Formula & Symmetry & Method & Result \\
\hline
NbGe & P6$_3$/mmc, No. 194 & SevenNet-0 (machine-learned potential) & unit cell volume (4 atoms) 72.23 Å³ \\
Li$_2$TlAsI$_6$ & R$\bar{3}$, No. 148 & DFT-HSE06 & cell volume (hexagonal axes) 1153 Å³; number of atoms in the cell 30 \\
Sc$_3$AlO$_6$ & Cm, No. 8 & SevenNet-0 (machine-learned potential) & volume of the unit cell 230.2 Å³; number of formula units Z 2; volume per atom 11.51 Å³ \\
α-tellurium dioxide & P4$_1$2$_1$2, No. 92 & rVV10 & unit cell volume (Z = 4) 183.6 Å³ \\
Zn$_2$GaNO$_2$ & Cmc2$_1$, No. 36 & DFT-HSE06 & unit-cell volume 284.3 Å³; number of atoms in the cell 24 \\
PbTi$_2$HfS$_6$ & P4/mmm, No. 123 & PET-OMAD-S (machine-learned potential) & unit-cell volume (10 atoms) 193.7 Å³; volume per atom 19.37 Å³ \\
Ga$_5$As$_2$Sb$_3$ & I$\bar{4}$m2, No. 119 & DFT-PBEsol & unit-cell volume 522.7 Å³; number of formula units Z 2 \\
CuInSi$_2$O$_6$ & R32, No. 155 & SG4 & unit cell volume (hexagonal axes) 263.6 Å³; number of atoms in the cell 30 \\
Ca$_2$Pd$_4$GeAs & Pmn2$_1$, No. 31 & DFT-r2SCAN & volume of the unit cell 295.7 Å³; number of atoms in the cell 16 \\
CdGeN2 & I-42d & DFT-r2SCAN & unit cell volume (Z = 4) 209.8 Å³ \\
AgLaO2 & R-3m & WC & conventional cell volume (hexagonal axes) 230.8 Å³; number of formula units Z 3 \\
tin(IV) sulfite & P2$_1$/c, No. 14 & DFT-r2SCAN & unit cell volume 257.9 Å³; number of atoms in the cell 18 \\
NbAsP & Cm, No. 8 & PET-MAD-S 1.6 (machine-learned potential) & cell volume (24 atoms) 413.5 Å³ \\
W$_2$VSi$_2$Ge & Cmmm, No. 65 & MACE-MPA-0 (machine-learned potential) & volume of the conventional unit cell 173.8 Å³; number of atoms in the cell 12 \\
LuOs$_2$B$_2$ & Fddd, No. 70 & DFT-r2SCAN & unit cell volume (40 atoms) 568.0 Å³ \\
Ti$_5$CoSb$_2$ & I4/mcm, No. 140 & PET-OMAD-S (machine-learned potential) & unit-cell volume 535.2 Å³; number of atoms in the cell 32 \\